## La2CoC [Immm]
r2SCAN+rVV10 results
worst-axis ρ_0λ: 133 ×10⁻¹⁶ Ω m²

## CoRh5Al6 [Immm]
r2SCAN results
worst-axis ρ_0λ: 24.8 ×10⁻¹⁶ Ω m²

## monoclinic Y3Cu2Ag4 [C2/m, No. 12]
r2SCAN results
worst-axis ρ_0λ: 24.4 ×10⁻¹⁶ Ω m²

## MgTi5Ir6 [Immm]
r2SCAN results
worst-axis ρ_0λ: 25.4 ×10⁻¹⁶ Ω m²

## Ag2As3Se6 [C2/m]
r2SCAN results
worst-axis ρ_0λ: 39.3 ×10⁻¹⁶ Ω m²

## hexagonal Hf2GaN [P63/mmc, No. 194]
r2SCAN results
worst-axis ρ_0λ: 19.1 ×10⁻¹⁶ Ω m²

## monoclinic Y2Ir2Si2C [C2/m, No. 12]
r2SCAN results
worst-axis ρ_0λ: 34.7 ×10⁻¹⁶ Ω m²

## CaRhAuSi2 [I-4m2]
r2SCAN results
worst-axis ρ_0λ: 13.9 ×10⁻¹⁶ Ω m²

## tetragonal Sr4AlSb4 [P42/nmc, No. 137]
r2SCAN+rVV10 results
worst-axis ρ_0λ: 54.9 ×10⁻¹⁶ Ω m²

## Zr6CoZn [I4/mmm]
r2SCAN results
worst-axis ρ_0λ: 29.7 ×10⁻¹⁶ Ω m²
charge-current spin polarization P_j: -11 %

## tetragonal CuAl2 [I4/mmm, No. 139]
r2SCAN results
worst-axis ρ_0λ: 6.77 ×10⁻¹⁶ Ω m²

## monoclinic Cu5Au4Zn2 [P2/m, No. 10]
r2SCAN results
worst-axis ρ_0λ: 12.7 ×10⁻¹⁶ Ω m²

## orthorhombic Ti3TaSn2 [Cmmm, No. 65]
r2SCAN results
worst-axis ρ_0λ: 23.2 ×10⁻¹⁶ Ω m²
charge-current spin polarization P_j: 26 %

## orthorhombic Ti3Mn [Cmcm, No. 63]
r2SCAN results
worst-axis ρ_0λ: 17.6 ×10⁻¹⁶ Ω m²
charge-current spin polarization P_j: 44 %

## Pd6ZnIn3 [P21/m]
r2SCAN results
worst-axis ρ_0λ: 20.1 ×10⁻¹⁶ Ω m²

## monoclinic Y2Zr [C2/m, No. 12]
r2SCAN results
worst-axis ρ_0λ: 88.6 ×10⁻¹⁶ Ω m²